At the r2SCAN+rVV10 level, a two-layer Pb$_{2}$Bi$_{2}$Se$_{5}$ slab shows a normal stiffness of 32.0 GPa/nm, a shear stiffness of 17.2 GPa/nm and a gap between the layers' outermost nuclei of 2.75 Å.
According to r2SCAN+rVV10, a two-layer LaI$_{3}$ slab (remark: this method failed a lab check: normal stiffness) has a normal stiffness of 34.9 GPa/nm.